r2SCAN meta-GGA gives intermetallic YRuIr (space group Imma) a convex hull distance ΔE_hull of 4 meV atom⁻¹, an E_coh of 6.45 eV/atom, a density of states at the Fermi level of 0.81 per eV per atom, a bare linear specific-heat coefficient γ_b of 5.76 mJ/(mol K²), a density ρ of 11.92 g/cm³ and a formation energy E_f calculated with spin–orbit coupling (SOC) of -0.609 eV/atom.
r2SCAN meta-GGA predicts that the cesium copper fluoride CsCu2F4 (space group I41/a) has a convex hull distance ΔE_hull of 92 meV atom⁻¹, an E_coh of 3.70 eV/atom, a density of states at the Fermi level of 0.39 per eV per atom, a bare linear specific-heat coefficient γ_b of 6.51 mJ/(mol K²) and a density ρ of 4.66 g/cm³.